Calculated properties

1. Ti<sub>2</sub>InN in R3m, neutral B<sub>i</sub>, vs. pure elements, 28 atoms/cell: DFT-LDA (remark: doubtful: it includes the strain energy of another functional's geometry) formation energy 1.71 eV
2. V<sub>5</sub>Mn<sub>4</sub>Co in P4/mmm: r2SCAN meta-GGA resistivity times mean free path along worst axis 25.3 ×10⁻¹⁶ Ω m², spin polarisation of current -44 %
3. Hg4ZnSe2Te3 in R3m: PET-OMat-S+D3(BJ) (machine-learned potential) shear modulus (Hill average) 13.30 GPa, Young's modulus (Hill average) 36.17 GPa, elastic constant C11 62.35 GPa, elastic constant C12 32.25 GPa, elastic constant C13 31.19 GPa, elastic constant C33 73.57 GPa
4. Zn2In2Se5 in C2: r2SCAN+rVV10 density 5.39 g/cm³, energy above competing phases 3 meV/atom, cohesive energy 3.22 eV/atom
5. amorphous La<sub>0.6</sub>Hf<sub>0.4</sub>O<sub>1.7</sub> in contact with GaN: r2SCAN with hybrid band edges (remark: a learned potential made the glass) hole barrier 0.741 eV
6. triiron silicide in Fm-3m, uniaxial [110] strain of -3.6%, laterally clamped: GGA-PBEsol net magnetic moment 1.07 μB per atom [observed: unstrained Fe3Si (D0_3, Fm-3m): saturation moment per atom 1.15 μB (polycrystal, 300 K, MPMS magnetometry)]
7. NaPuW<sub>2</sub>O<sub>8</sub> in I-4: r2SCAN meta-GGA formation energy -2.66 eV per atom
8. Sr<sub>4</sub>CdO<sub>5</sub> in R-3m: r2SCAN meta-GGA density 5.56 g/cm³, energy above competing phases 15 meV/atom, cohesive energy 4.87 eV/atom
9. YPd<sub>2</sub>In<sub>2</sub> in P4/nmm: r2SCAN meta-GGA permittivity at 633 nm (ε1) -6.8, permittivity at 633 nm (ε2) 9.1
10. RhSbS in P2<sub>1</sub>3: r2SCAN meta-GGA (remark: signs depend on the cell's orientation) second-harmonic coefficient (d14) -33.6 pm/V
11. trirutile MgBi<sub>2</sub>O<sub>6</sub>, Ga<sub>Mg</sub>, on 1 of 4 sublattice sites: HSE06 hybrid DFT (remark: doubtful: it includes the strain energy of another functional's geometry) substitution energy 1.21 eV
12. DyOs<sub>2</sub>Si<sub>2</sub> in I4/mmm: r2SCAN meta-GGA volume 16.6 Å³ per atom